Simulation summary

## In2Te2S (space group Imm2), at 600 K
r2SCAN+rVV10 results
cutoff frequency for 50% of the phonon heat transport in 100 nm grains: 34 cm^-1
cutoff frequency for 90% of the phonon heat transport in 100 nm grains: 65 cm^-1

## Er(SeO3)F (space group P2_1/c), temperature: 600 K
r2SCAN meta-GGA results
cutoff frequency for 50% of the phonon heat transport in 100 nm grains: 55 cm^-1
cutoff frequency for 90% of the phonon heat transport in 100 nm grains: 324 cm^-1

## Ba2InAlSe5 (space group Cmc21), at 300 K
r2SCAN+rVV10 results
cutoff frequency for 50% of the phonon heat transport in 100 nm grains: 48 cm^-1
cutoff frequency for 90% of the phonon heat transport in 100 nm grains: 141 cm^-1

## La3MnS6 (space group Cmc2_1), temperature: 300 K
r2SCAN+rVV10 results
cutoff frequency for 50% of the phonon heat transport in 100 nm grains: 41 cm^-1
cutoff frequency for 90% of the phonon heat transport in 100 nm grains: 112 cm^-1

## Sc4SeS5 (space group C2/m), temperature: 600 K
r2SCAN meta-GGA results
cutoff frequency for 50% of the phonon heat transport in 100 nm grains: 77 cm^-1
cutoff frequency for 90% of the phonon heat transport in 100 nm grains: 199 cm^-1

## Cr(SO4)F (space group C2/c), temperature: 600 K
r2SCAN+U results
cutoff frequency for 50% of the phonon heat transport in 100 nm grains: 98 cm^-1
cutoff frequency for 90% of the phonon heat transport in 100 nm grains: 408 cm^-1

## Ba7Cr(BO3)6 (space group P-1), temperature: 600 K
r2SCAN+U results
cutoff frequency for 50% of the phonon heat transport in 100 nm grains: 43 cm^-1
cutoff frequency for 90% of the phonon heat transport in 100 nm grains: 162 cm^-1

## Rh(SO4)F (space group P-1), at 600 K
r2SCAN meta-GGA results
cutoff frequency for 50% of the phonon heat transport in 100 nm grains: 71 cm^-1
cutoff frequency for 90% of the phonon heat transport in 100 nm grains: 312 cm^-1

## Mg4CdSe5 (space group P3m1), temperature: 300 K
r2SCAN+rVV10 results
cutoff frequency for 50% of the phonon heat transport in 100 nm grains: 67 cm^-1
cutoff frequency for 90% of the phonon heat transport in 100 nm grains: 111 cm^-1

## BaSrCu2O4 (space group Amm2), temperature: 300 K
r2SCAN meta-GGA results
cutoff frequency for 50% of the phonon heat transport in 100 nm grains: 75 cm^-1
cutoff frequency for 90% of the phonon heat transport in 100 nm grains: 290 cm^-1

## Ca4Sb2Te (space group I-42d), temperature: 600 K
r2SCAN+rVV10 results
cutoff frequency for 50% of the phonon heat transport in 100 nm grains: 47 cm^-1
cutoff frequency for 90% of the phonon heat transport in 100 nm grains: 126 cm^-1

## baddeleyite-type titanium dioxide, temperature: 300 K
r2SCAN meta-GGA results
cutoff frequency for 50% of the phonon heat transport in 100 nm grains: 153 cm^-1
cutoff frequency for 90% of the phonon heat transport in 100 nm grains: 375 cm^-1

## BaSeS2 (space group P-42_1m), temperature: 600 K
r2SCAN+rVV10 results
cutoff frequency for 50% of the phonon heat transport in 100 nm grains: 49 cm^-1
cutoff frequency for 90% of the phonon heat transport in 100 nm grains: 93 cm^-1

## IrWO6 (space group P21/c), at 300 K
r2SCAN meta-GGA results
cutoff frequency for 50% of the phonon heat transport in 100 nm grains: 99 cm^-1
cutoff frequency for 90% of the phonon heat transport in 100 nm grains: 233 cm^-1

## BiGaTeO6 (space group P312), temperature: 300 K
r2SCAN meta-GGA results
cutoff frequency for 50% of the phonon heat transport in 100 nm grains: 80 cm^-1
cutoff frequency for 90% of the phonon heat transport in 100 nm grains: 315 cm^-1

## MgTiRhGa (space group F-43m), temperature: 300 K
r2SCAN meta-GGA results
cutoff frequency for 50% of the phonon heat transport in 100 nm grains: 94 cm^-1
cutoff frequency for 90% of the phonon heat transport in 100 nm grains: 158 cm^-1

## Be2SnGeAs4 (space group I-4), temperature: 300 K
r2SCAN meta-GGA results
cutoff frequency for 50% of the phonon heat transport in 100 nm grains: 80 cm^-1
cutoff frequency for 90% of the phonon heat transport in 100 nm grains: 170 cm^-1

## AgCo5S8 (space group F-43m), temperature: 600 K
r2SCAN meta-GGA results
cutoff frequency for 50% of the phonon heat transport in 100 nm grains: 71 cm^-1
cutoff frequency for 90% of the phonon heat transport in 100 nm grains: 207 cm^-1

## lithium nitridoferrate(II) (Li4FeN2) (space group P-1), temperature: 300 K
r2SCAN meta-GGA results
cutoff frequency for 50% of the phonon heat transport in 100 nm grains: 78 cm^-1
cutoff frequency for 90% of the phonon heat transport in 100 nm grains: 211 cm^-1

## BaLu2Te4 (space group Pnma), temperature: 600 K
r2SCAN+rVV10 results
cutoff frequency for 50% of the phonon heat transport in 100 nm grains: 36 cm^-1
cutoff frequency for 90% of the phonon heat transport in 100 nm grains: 85 cm^-1

## Ba6TeS5 (space group C2/m), temperature: 600 K
r2SCAN+rVV10 results
cutoff frequency for 50% of the phonon heat transport in 100 nm grains: 40 cm^-1
cutoff frequency for 90% of the phonon heat transport in 100 nm grains: 89 cm^-1

## CdS (space group R3m), at 300 K
r2SCAN+rVV10 results
cutoff frequency for 50% of the phonon heat transport in 100 nm grains: 50 cm^-1
cutoff frequency for 90% of the phonon heat transport in 100 nm grains: 111 cm^-1

## Mg3In2S6 (space group R3), at 300 K
r2SCAN+rVV10 results
cutoff frequency for 50% of the phonon heat transport in 100 nm grains: 49 cm^-1
cutoff frequency for 90% of the phonon heat transport in 100 nm grains: 156 cm^-1

## palladium diphosphide (PdP2) (space group C2/c), temperature: 600 K
r2SCAN meta-GGA results
cutoff frequency for 50% of the phonon heat transport in 100 nm grains: 99 cm^-1
cutoff frequency for 90% of the phonon heat transport in 100 nm grains: 194 cm^-1